Computed values

| Formula | Symmetry | Method | Result |
|---|---|---|---|
| tetragonal La2Pd3AlGe4 | P-4m2 | r²SCAN | Al quadrupolar coupling magnitude 4.74 MHz; highest ν_NQR(Al) 1.42 MHz |
| tetragonal ZrNiGe2 | P4/nmm | r²SCAN | Ni quadrupolar coupling magnitude 4.84 MHz; highest ν_NQR(Ni) 2.42 MHz |
| monoclinic SrLa2PtO6 | P21/c | r²SCAN | La quadrupolar coupling magnitude 77.2 MHz; highest ν_NQR(La) 16.1 MHz |
| orthorhombic LaNiSn | Pnma | r²SCAN | Ni quadrupolar coupling magnitude 6.73 MHz; highest ν_NQR(Ni) 3.64 MHz; electric field gradient V_zz at Sn -2.95 ×10²¹ V/m²; η of the EFG at Sn 0.99 |
| trigonal Li2SrPbSb2 | P-3m1 | r²SCAN+rVV10 | Sb quadrupolar coupling magnitude 28.7 MHz; highest ν_NQR(Sb) 8.60 MHz |
| tetragonal MgCdZn2S4 | I-42m | r²SCAN | S quadrupolar coupling magnitude 7.13 MHz; highest ν_NQR(S) 3.63 MHz |
| tetragonal Sc2CoCu | P4/mmm | r²SCAN | Co quadrupolar coupling magnitude 25.8 MHz; highest ν_NQR(Co) 5.53 MHz; electric field gradient V_zz at Cu 0.59 ×10²¹ V/m²; η of the EFG at Cu 0.00; Cu quadrupolar coupling magnitude 3.12 MHz; highest ν_NQR(Cu) 1.56 MHz |
| LaPtZnGe2 | I-4m2 | r²SCAN | Zn quadrupolar coupling magnitude 6.09 MHz; highest ν_NQR(Zn) 1.83 MHz; electric field gradient V_zz at Ge 6.77 ×10²¹ V/m²; Ge quadrupolar coupling magnitude 32.1 MHz; highest ν_NQR(Ge) 5.34 MHz |
| tetragonal Y2ZrGaN | P4/mmm | r²SCAN | N quadrupolar coupling magnitude 0.761 MHz; highest ν_NQR(N) 0.570 MHz |
| orthorhombic TaGe | Immm | r²SCAN | Ge quadrupolar coupling magnitude 39.6 MHz; highest ν_NQR(Ge) 6.08 MHz |
| monoclinic C11H16BNO4 | P21 | r²SCAN+rVV10 | N quadrupolar coupling magnitude 1.52 MHz; highest ν_NQR(N) 1.50 MHz |
| tetragonal Sc2TiRu5Si2 | P4/mbm | r²SCAN | Ti quadrupolar coupling magnitude 5.32 MHz; highest ν_NQR(Ti) 1.14 MHz; electric field gradient V_zz at Si 0.27 ×10²¹ V/m²; η of the EFG at Si 0.46 |
| (CH6N3)(BF4) | R3m | r²SCAN+rVV10 | N quadrupolar coupling magnitude 4.27 MHz; highest ν_NQR(N) 3.54 MHz |
| tetragonal SrMg4Pt2 | P42/mnm | r²SCAN | Mg quadrupolar coupling magnitude 8.84 MHz; highest ν_NQR(Mg) 2.55 MHz |
| CrON | C2/m | r²SCAN | O quadrupolar coupling magnitude 1.75 MHz; highest ν_NQR(O) 0.473 MHz; electric field gradient V_zz at N 5.42 ×10²¹ V/m²; η of the EFG at N 0.13; N quadrupolar coupling magnitude 2.68 MHz; highest ν_NQR(N) 2.10 MHz |
| triclinic C12H12Cl4CuN2 | P-1 | r²SCAN+rVV10 | Cu quadrupolar coupling magnitude 39.8 MHz; highest ν_NQR(Cu) 19.9 MHz |
| Na2Cu2ThS4 | C2/m | r²SCAN | Cu quadrupolar coupling magnitude 6.45 MHz; highest ν_NQR(Cu) 3.28 MHz; electric field gradient V_zz at Th 10.5 ×10²¹ V/m²; η of the EFG at Th 0.30; Th quadrupolar coupling magnitude 786 MHz; highest ν_NQR(Th) 232 MHz |
| trigonal KCaBiBr6 | P-31c | r²SCAN+rVV10 | Ca quadrupolar coupling magnitude 0.174 MHz; highest ν_NQR(Ca) 0.037 MHz; electric field gradient V_zz at Bi 0.058 ×10²¹ V/m²; η of the EFG at Bi 0.00; Bi quadrupolar coupling magnitude 0.592 MHz; highest ν_NQR(Bi) 0.099 MHz |
| tetragonal MgTiZn6 | P4/mmm | r²SCAN | Ti quadrupolar coupling magnitude 1.02 MHz; highest ν_NQR(Ti) 0.219 MHz |
| TlAgBeBr4 | P21/m | r²SCAN+rVV10 | Be quadrupolar coupling magnitude 0.077 MHz; highest ν_NQR(Be) 0.042 MHz |
| triclinic C14H18N2OS | P-1 | r²SCAN+rVV10 | S quadrupolar coupling magnitude 36.5 MHz; highest ν_NQR(S) 19.1 MHz |
| monoclinic C11H11ClNO5Re | Pc | r²SCAN+rVV10 | Re quadrupolar coupling magnitude 821 MHz; highest ν_NQR(Re) 218 MHz; electric field gradient V_zz at Cl 12.3 ×10²¹ V/m²; η of the EFG at Cl 0.12; Cl quadrupolar coupling magnitude 24.2 MHz; highest ν_NQR(Cl) 12.1 MHz |
| rhombohedral Ag8ZnGa6 | R-3 | r²SCAN | Ga quadrupolar coupling magnitude 26.1 MHz; highest ν_NQR(Ga) 13.8 MHz |
| orthorhombic SrLaAuSi3 | Fmmm | r²SCAN | La quadrupolar coupling magnitude 15.0 MHz; highest ν_NQR(La) 3.10 MHz |
| MgPd8Sb2 | Immm | r²SCAN | Sb quadrupolar coupling magnitude 42.0 MHz; highest ν_NQR(Sb) 11.3 MHz |
| hexagonal CaRh6GeAs3 | P-6m2 | r²SCAN | Ge quadrupolar coupling magnitude 5.81 MHz; highest ν_NQR(Ge) 0.968 MHz; electric field gradient V_zz at As -5.50 ×10²¹ V/m²; η of the EFG at As 0.84; As quadrupolar coupling magnitude 41.4 MHz; highest ν_NQR(As) 23.0 MHz |
| CsMgSbS3 | P21/m | r²SCAN+rVV10 | Sb quadrupolar coupling magnitude 286 MHz; highest ν_NQR(Sb) 85.7 MHz; electric field gradient V_zz at Mg 0.69 ×10²¹ V/m²; η of the EFG at Mg 0.68; Mg quadrupolar coupling magnitude 3.34 MHz; highest ν_NQR(Mg) 0.933 MHz |
| orthorhombic MgBi2 | Cmcm | r²SCAN+rVV10 | Bi quadrupolar coupling magnitude 253 MHz; highest ν_NQR(Bi) 41.1 MHz |
| tetragonal BaMgAg2In | I-4m2 | r²SCAN | Mg quadrupolar coupling magnitude 1.69 MHz; highest ν_NQR(Mg) 0.507 MHz; electric field gradient V_zz at Ag 7.37 ×10²¹ V/m²; η of the EFG at Ag 0.43; electric field gradient V_zz at In -5.45 ×10²¹ V/m²; η of the EFG at In 0.00 |
| orthorhombic SrLaIn2 | Pmmm | r²SCAN | La quadrupolar coupling magnitude 34.4 MHz; highest ν_NQR(La) 6.64 MHz; electric field gradient V_zz at In -14.6 ×10²¹ V/m²; η of the EFG at In 0.07; In quadrupolar coupling magnitude 272 MHz; highest ν_NQR(In) 45.4 MHz |
| tetragonal Hf2MoRu5B2 | P4/mbm | r²SCAN | Mo quadrupolar coupling magnitude 0.429 MHz; highest ν_NQR(Mo) 0.129 MHz; electric field gradient V_zz at B -0.07 ×10²¹ V/m²; η of the EFG at B 0.45; B quadrupolar coupling magnitude 0.070 MHz; highest ν_NQR(B) 0.036 MHz |
| monoclinic C18H14N2O2S2 | P21/c | r²SCAN+rVV10 | N quadrupolar coupling magnitude 3.74 MHz; highest ν_NQR(N) 3.01 MHz; electric field gradient V_zz at S 16.4 ×10²¹ V/m²; η of the EFG at S 0.82; S quadrupolar coupling magnitude 27.5 MHz; highest ν_NQR(S) 15.2 MHz |